NbVO5 (#62) by r²SCAN → cell volume 462.0 Å³, number of atoms in the cell 28
HfSi2N4 (#6) by GGA-PBEsol → volume of the conventional unit cell (14 atoms) 170.9 Å³
TaVN2 (P321) by GGA-PBEsol → conventional cell volume (Z = 3) 123.1 Å³
Cr2Pt3P2 (#15) by GGA-PBE → volume of the unit cell 427.8 Å³, number of formula units Z 4
ZrNbCN (#160) by GGA-PBEsol → volume of the conventional unit cell (hexagonal axes) 137.7 Å³, number of atoms in the cell 12
Ta6AgAu3 (Amm2) by r²SCAN → cell volume (Z = 2) 350.7 Å³
Ba2PuTcO6 (Fm-3m) by r2SCAN+U → cell volume (Z = 4) 602.4 Å³
Mg6SnP (#38) by GGA-PBEsol → conventional cell volume 345.8 Å³, number of atoms in the cell 16, volume per atom 21.61 Å³
Cs2RbNbTe4 (#121) by r2SCAN+rVV10 → volume of the unit cell (16 atoms) 720.5 Å³, volume per atom 45.03 Å³
BeCdSi2As4 (I-4) by GGA-PBEsol → unit cell volume 339.5 Å³, number of formula units Z 2
YVO4 (yttrium vanadate) (#141) by GGA-PBEsol → unit cell volume 315.6 Å³, number of atoms in the cell 24
C20H24F6N6O2Si (#2) by r2SCAN+rVV10 → conventional cell volume (Z = 1) 512.1 Å³, volume per atom 8.680 Å³
IrCu3 (#221) by LDA → cell volume V 46.91 Å³, number of atoms in the cell 4, volume per atom 11.73 Å³
K3Au3Sb2 (R-3m) by GGA-PBEsol → unit cell volume (hexagonal axes, Z = 3) 702.5 Å³
Ca2MgCo2 (#71) by GGA-PBEsol → cell volume V (10 atoms) 198.6 Å³
HfZrO (P3m1) by GGA-PBEsol → volume of the unit cell (3 atoms) 46.10 Å³, volume per atom 15.37 Å³
ordered ZnS0.6Se0.4 (#160) by PET-OMat-S (machine-learned potential) → conventional cell volume (hexagonal axes, 30 atoms) 646.3 Å³, volume per atom 21.54 Å³
LaNiSi2 (#166) by r²SCAN → volume of the conventional unit cell (hexagonal axes, Z = 3) 218.8 Å³, volume per atom 18.23 Å³
NiBr2 (P21/c) by rVV10 → volume of the conventional unit cell (Z = 2) 145.1 Å³, volume per atom 24.19 Å³
Cd2AsBr (P-6m2) by r²SCAN → cell volume V (Z = 1) 101.8 Å³
In6P4SbAs (#8) by GFN1-xTB (tight binding) → cell volume V 669.3 Å³, number of atoms in the cell 24
Si3Ge2Sn (#119) by r2SCAN+rVV10 → cell volume V 274.8 Å³, number of atoms in the cell 12
Ca3RuO5 (#14) by r²SCAN → volume of the conventional unit cell (Z = 4) 482.0 Å³
ZrTaW2C4 (#2) by GGA-PBEsol → volume of the conventional unit cell (8 atoms) 87.71 Å³
tetragonal strontium acetylide (#139) by HSE06 → unit cell volume (6 atoms) 114.8 Å³, volume per atom 19.14 Å³
Hf4Ir3Au (#6) by HISS → volume of the unit cell 144.8 Å³, number of formula units Z 1
K2O (dipotassium monoxide) (#62) by MS-B86bl → volume of the conventional unit cell 267.8 Å³, number of atoms in the cell 12, volume per atom 22.32 Å³
NaNi2P2 (#139) by GGA-PBE → unit cell volume (Z = 2) 139.6 Å³, volume per atom 13.96 Å³
LaPtH5 (#4) by r²SCAN → cell volume 147.4 Å³, number of atoms in the cell 14
SrCu3Ge4O12 (#204) by r²SCAN → unit-cell volume (Z = 2) 384.6 Å³
LaPdBi (#186) by r²SCAN → volume of the unit cell 158.7 Å³, number of atoms in the cell 6, volume per atom 26.45 Å³
PdAgCu3 (#15) by GGA-PBEsol → unit cell volume (20 atoms) 261.6 Å³